Calculated properties

1. cubic perovskite RuBaO3: HSEsol net magnetic moment per formula unit 2.0 μB
2. LiSbF4 (P2_1/c, monoclinic): r2SCAN+rVV10 net magnetic moment per formula unit 0.00 μB
3. V2Co2MgO8 (C2/m, monoclinic): r2SCAN meta-GGA (remark: other calculations of this phase find no net moment) net magnetic moment per formula unit 6.01 μB
4. Ir11Ag12AsS24 (P-3m1, trigonal): r2SCANh net magnetic moment per formula unit 0.00 μB
5. HfCoYN3 (C2/m, monoclinic): r2SCAN meta-GGA net magnetic moment per formula unit 0.00 μB
6. Nb2TaBa2TlO10 (Cmcm, orthorhombic): r2SCAN meta-GGA net magnetic moment per formula unit 0.00 μB
7. WMoCo6 (P-6m2): TPSS (remark: other calculations of this phase find no net moment) net magnetic moment per formula unit 1.98 μB
8. Co2CaO4 (P2/m, monoclinic): r2SCAN meta-GGA net magnetic moment per formula unit 0.00 μB
9. CuAg2Co3 (C2/m, monoclinic): SCAN+rVV10 (remark: another spin order may be lower) net magnetic moment per formula unit 5.51 μB
10. NaLiPd2 (Imm2): r2SCAN meta-GGA net magnetic moment per formula unit 0.00 μB
11. CoHf4 (Cmcm, orthorhombic): r2SCAN meta-GGA net magnetic moment per formula unit 0.00 μB
12. YFeO3 (P63/mmc): DFT-LDA (remark: not the ground state) net magnetic moment per formula unit 2.99 μB
13. BiK2RbSe3 (P2_13, cubic): r2SCAN+rVV10 net magnetic moment per formula unit 0.00 μB
14. GaIn3Pt4Nb4 (P-43m, cubic): r2SCAN+rVV10 net magnetic moment per formula unit 0.00 μB
15. In5Zn2Pd4Ni13N4 (P4/mmm, tetragonal): r2SCAN meta-GGA net magnetic moment per formula unit 0.00 μB
16. SnCuSm (P6_3mc, hexagonal): DFT (PBEsol) (remark: other calculations of this phase find no net moment) net magnetic moment per formula unit 5.50 μB
17. PdRh3Fe4 (P4/mmm, tetragonal): r2SCAN meta-GGA (remark: the magnetic order is undecided) net magnetic moment per formula unit 16.7 μB
18. Y4CuS3 (Cmmm): r2SCAN meta-GGA net magnetic moment per formula unit 0.00 μB
19. MnF3 (C222_1, orthorhombic): r2SCAN+U net magnetic moment per formula unit 4.0 μB
20. V3TiO8 (Immm, orthorhombic): HSE06 hybrid DFT (remark: another spin order may be lower) net magnetic moment per formula unit 3.0 μB
21. InZnEu (Imm2, orthorhombic): DFT (PBEsol) (remark: another spin order may be lower) net magnetic moment per formula unit 6.98 μB
22. Co4Th4Na (Pmmn, orthorhombic): r2SCAN+rVV10 net magnetic moment per formula unit 0.00 μB
23. A15 Mo3Ge (Pm-3n, cubic): r2SCAN meta-GGA net magnetic moment per formula unit 0.00 μB
24. Ag11Ba3 (Immm, orthorhombic): r2SCAN-L net magnetic moment per formula unit 0.00 μB